DFT results

crystal & symmetry & functional & conventional cell volume (Z = 2) [Å³] & volume per atom [Å³] \\
\hline
Mo₃Ni₂₀B₆ & Imm2 & r²SCAN & 573.6 & 9.890 \\